[DFT (r2SCAN)] TlInCr2O8 (space group P-3m1): mean Bader basin volume (Tl) = 27.9 Å³, mean Bader basin volume (In) = 11.4 Å³, mean Bader basin volume (Cr) = 7.3 Å³, mean Bader basin volume (O) = 17.4 Å³
[DFT (r2SCAN)] Ag6Zn3F14 (space group P3): mean Bader basin volume (Ag) = 16.6 Å³, mean Bader basin volume (Zn) = 9.6 Å³, mean Bader basin volume (F) = 12.7 Å³
[r2SCAN+rVV10] Y8Sb3AsTe4 (space group R-3m): mean Bader basin volume (Y) = 16.9 Å³, mean Bader basin volume (Sb) = 41.0 Å³, mean Bader basin volume (As) = 35.6 Å³, mean Bader basin volume (Te) = 41.3 Å³
[DFT (r2SCAN)] Cu2Zn4Al (space group Cmmm): mean Bader basin volume (Cu) = 14.4 Å³, mean Bader basin volume (Zn) = 13.4 Å³, mean Bader basin volume (Al) = 11.4 Å³
[DFT (r2SCAN)] ThTc2 (space group P63/mmc): mean Bader basin volume (Th) = 20.9 Å³, mean Bader basin volume (Tc) = 18.5 Å³
[DFT (r2SCAN)] Ca2MgAsP (space group Cmc21): mean Bader basin volume (Ca) = 14.8 Å³, mean Bader basin volume (Mg) = 6.6 Å³, mean Bader basin volume (As) = 46.0 Å³, mean Bader basin volume (P) = 39.3 Å³
[DFT (r2SCAN)] Ca6Au5Sb (space group Immm): mean Bader basin volume (Ca) = 14.0 Å³, mean Bader basin volume (Au) = 33.8 Å³, mean Bader basin volume (Sb) = 39.9 Å³
[DFT (r2SCAN)] Cs2AlF5 (space group Pmn21): mean Bader basin volume (Cs) = 34.8 Å³, mean Bader basin volume (Al) = 3.1 Å³, mean Bader basin volume (F) = 15.6 Å³
[r2SCAN+rVV10] Cs2Ni3S4 (space group P63/mmc): mean Bader basin volume (Cs) = 37.1 Å³, mean Bader basin volume (Ni) = 13.6 Å³, mean Bader basin volume (S) = 25.9 Å³
[r2SCAN+rVV10] K4RhSbCl12 (space group P4/mmm): mean Bader basin volume (K) = 21.5 Å³, mean Bader basin volume (Rh) = 13.1 Å³, mean Bader basin volume (Sb) = 12.1 Å³, mean Bader basin volume (Cl) = 29.5 Å³
[r2SCAN+rVV10] C13H17N3O4 (space group P-1): mean Bader basin volume (C) = 8.5 Å³, mean Bader basin volume (H) = 6.2 Å³, mean Bader basin volume (O) = 15.7 Å³, mean Bader basin volume (N) = 10.8 Å³
[DFT (r2SCAN)] Y3Mg3PdSi2 (space group P-62m): mean Bader basin volume (Y) = 17.2 Å³, mean Bader basin volume (Mg) = 7.3 Å³, mean Bader basin volume (Pd) = 45.9 Å³, mean Bader basin volume (Si) = 37.1 Å³
[DFT (r2SCAN)] HfMn4Ni15 (space group P4/mmm): mean Bader basin volume (Hf) = 11.7 Å³, mean Bader basin volume (Mn) = 10.1 Å³, mean Bader basin volume (Ni) = 11.8 Å³
[DFT (r2SCAN)] SrBiCuS3 (space group Pnma): mean Bader basin volume (Sr) = 18.4 Å³, mean Bader basin volume (Bi) = 22.4 Å³, mean Bader basin volume (Cu) = 13.9 Å³, mean Bader basin volume (S) = 26.7 Å³
[r2SCAN+U+rVV10] Tl6MnCl8 (space group Fm-3m): mean Bader basin volume (Tl) = 32.2 Å³, mean Bader basin volume (Mn) = 11.7 Å³, mean Bader basin volume (Cl) = 31.1 Å³
[DFT (r2SCAN)] Ca3GaN3 (space group Cmce): mean Bader basin volume (Ca) = 12.7 Å³, mean Bader basin volume (Ga) = 9.6 Å³, mean Bader basin volume (N) = 18.1 Å³
[r2SCAN+rVV10] Ba2FeTe3 (space group Pnma): mean Bader basin volume (Ba) = 28.8 Å³, mean Bader basin volume (Fe) = 16.3 Å³, mean Bader basin volume (Te) = 46.2 Å³
[DFT (r2SCAN)] Y6Ir2Ga (space group Immm): mean Bader basin volume (Y) = 20.7 Å³, mean Bader basin volume (Ir) = 33.3 Å³, mean Bader basin volume (Ga) = 39.5 Å³
[DFT (r2SCAN)] Sr2CuZn3Sn4 (space group P-4m2): mean Bader basin volume (Sr) = 20.4 Å³, mean Bader basin volume (Cu) = 18.7 Å³, mean Bader basin volume (Zn) = 19.6 Å³, mean Bader basin volume (Sn) = 29.9 Å³
[DFT (r2SCAN)] Pt2MnAl (space group I4/mmm): mean Bader basin volume (Pt) = 21.6 Å³, mean Bader basin volume (Mn) = 9.8 Å³, mean Bader basin volume (Al) = 5.5 Å³
[DFT (r2SCAN)] ScNi2B2 (space group I4/mmm): mean Bader basin volume (Sc) = 9.2 Å³, mean Bader basin volume (Ni) = 11.1 Å³, mean Bader basin volume (B) = 9.6 Å³
[DFT (r2SCAN)] Sc5Zn4Ga (space group P4/mmm): mean Bader basin volume (Sc) = 12.3 Å³, mean Bader basin volume (Zn) = 24.4 Å³, mean Bader basin volume (Ga) = 25.9 Å³
[r2SCAN+U] YNi2PaO6 (space group P21/c): mean Bader basin volume (Y) = 12.3 Å³, mean Bader basin volume (Ni) = 10.4 Å³, mean Bader basin volume (Pa) = 15.4 Å³, mean Bader basin volume (O) = 13.0 Å³
[DFT (r2SCAN)] Sr2Pt7ZnP3 (space group I-4m2): mean Bader basin volume (Sr) = 15.8 Å³, mean Bader basin volume (Pt) = 19.8 Å³, mean Bader basin volume (Zn) = 10.6 Å³, mean Bader basin volume (P) = 15.0 Å³
[r2SCAN+rVV10] Mn(NH2)2F2 (space group C2/m): mean Bader basin volume (Mn) = 6.8 Å³, mean Bader basin volume (N) = 13.0 Å³, mean Bader basin volume (H) = 2.9 Å³, mean Bader basin volume (F) = 13.5 Å³
[r2SCAN+rVV10] KCeVS4 (space group P21/m): mean Bader basin volume (K) = 21.2 Å³, mean Bader basin volume (Ce) = 20.1 Å³, mean Bader basin volume (V) = 10.1 Å³, mean Bader basin volume (S) = 31.3 Å³
[DFT (r2SCAN)] HfZr2Ni (space group Cmcm): mean Bader basin volume (Hf) = 20.0 Å³, mean Bader basin volume (Zr) = 19.2 Å³, mean Bader basin volume (Ni) = 20.2 Å³
[DFT (r2SCAN)] K3Ac(PO4)2 (space group P21/m): mean Bader basin volume (K) = 18.5 Å³, mean Bader basin volume (Ac) = 20.9 Å³, mean Bader basin volume (P) = 2.8 Å³, mean Bader basin volume (O) = 16.1 Å³
[DFT (r2SCAN)] NaVF6 (space group C2/m): mean Bader basin volume (Na) = 8.2 Å³, mean Bader basin volume (V) = 5.7 Å³, mean Bader basin volume (F) = 16.3 Å³
[DFT (r2SCAN)] Nb3Rh2Au (space group P4/mmm): mean Bader basin volume (Nb) = 14.0 Å³, mean Bader basin volume (Rh) = 17.6 Å³, mean Bader basin volume (Au) = 20.2 Å³
[DFT (r2SCAN)] MoNiPd (space group Imm2): mean Bader basin volume (Mo) = 13.5 Å³, mean Bader basin volume (Ni) = 11.7 Å³, mean Bader basin volume (Pd) = 15.2 Å³
[DFT (r2SCAN)] CaZn3(CO3)4 (space group R32): mean Bader basin volume (Ca) = 12.0 Å³, mean Bader basin volume (Zn) = 8.8 Å³, mean Bader basin volume (C) = 2.9 Å³, mean Bader basin volume (O) = 12.9 Å³